Q: What does WC give for B3AlP3As [Amm2]?
A: The unit-cell volume is 228.1 Å³ and the number of formula units Z is 2.

Q: What does r²SCAN+SOC give for Rh5PtAu2Zn4 [I4/mmm]?
A: The volume of the unit cell (24 atoms) is 341.0 Å³.